Calculations on V4WIr5 in P4/mmm with r2SCAN yield an energy above hull of 44 meV/atom, a cohesive energy of 6.73 eV/atom, a states at Fermi level of 0.83 per eV per atom, an unenhanced Sommerfeld coefficient of 19.6 mJ/(mol K²), a density of 16.06 g/cm³ and a formation energy with spin-orbit coupling of -0.499 eV/atom. Calculations on triclinic LiEu4Ti3O12 in P-1 with r2SCAN yield an energy above hull of 6 meV/atom, a cohesive energy of 6.21 eV/atom, a states at Fermi level of 0.69 per eV per atom, an unenhanced Sommerfeld coefficient of 32.6 mJ/(mol K²) and a density of 6.79 g/cm³. With PBEsol+DMFT, we obtain for cubic NbPt3 in Pm-3m (uniaxially strained by -1.5% along [001]) an electronic heat capacity coefficient γ of 17.336 mJ/(mol K²). Calculations on tetragonal CoIrAg in I4mm with PBEsol+DMFT yield an electronic heat capacity coefficient γ of 23.361 mJ/(mol K²). With r2SCAN, we obtain for cubic TiRh7 in Fm-3m an energy above hull of 0.0 meV/atom, a cohesive energy of 5.70 eV/atom, a states at Fermi level of 0.79 per eV per atom, an unenhanced Sommerfeld coefficient of 14.88 mJ/(mol K²) and a density of 11.54 g/cm³. Calculations on monoclinic Sr2CaLaO4 in P2/m with r2SCAN yield an energy above hull of 85 meV/atom, a cohesive energy of 5.61 eV/atom, a states at Fermi level of 0.21 per eV per atom, an unenhanced Sommerfeld coefficient of 4.00 mJ/(mol K²) and a density of 5.32 g/cm³. With r2SCAN, we obtain for monoclinic HgS2O7 in P21/c an isochoric heat capacity (50 K) of 50 J/(mol K), an isochoric heat capacity (100 K) of 85 J/(mol K), an isochoric heat capacity (200 K) of 131 J/(mol K), an isochoric heat capacity (298 K) of 163 J/(mol K), an isochoric heat capacity (600 K) of 213 J/(mol K) and an isochoric heat capacity (1000 K) of 234 J/(mol K). Calculations on Zn2Fe(PO4)2 in P-1 with r²SCAN+U yield an isochoric heat capacity (50 K) of 40 J/(mol K), an isochoric heat capacity (100 K) of 99 J/(mol K), an isochoric heat capacity (200 K) of 176 J/(mol K), an isochoric heat capacity (298 K) of 221 J/(mol K), an isochoric heat capacity (600 K) of 283 J/(mol K) and an isochoric heat capacity (1000 K) of 308 J/(mol K). Calculations on orthorhombic Zr5TaRu6 in Immm with r2SCAN yield an energy above hull of 12 meV/atom, a cohesive energy of 6.84 eV/atom, a states at Fermi level of 0.40 per eV per atom, an unenhanced Sommerfeld coefficient of 11.3 mJ/(mol K²), a density of 10.12 g/cm³ and a formation energy with spin-orbit coupling of -0.661 eV/atom. Calculations on hexagonal Tb3CuSiS7 in P63 with r2SCAN yield an isochoric heat capacity (50 K) of 71 J/(mol K), an isochoric heat capacity (100 K) of 156 J/(mol K), an isochoric heat capacity (200 K) of 238 J/(mol K), an isochoric heat capacity (298 K) of 266 J/(mol K), an isochoric heat capacity (600 K) of 290 J/(mol K) and an isochoric heat capacity (1000 K) of 296 J/(mol K). Calculations on tetragonal SrZrCo2 in P4/mmm with PBEsol+DMFT yield an electronic heat capacity coefficient γ of 17.460 mJ/(mol K²). With r²SCAN+DMFT at 600 K with a fixed double counting, we obtain for trigonal Ni2Pt3 in P-3m1 (double counting: fixed, bands: r2scan, kelvin: 600) a magnetic ions' share of the states at the poorer edge of the gap by DMFT, taken as 0 if there is no gap or a wide band sets it of 0.00 % and an electronic heat capacity coefficient by DMFT of 41.5 mJ/(mol K²).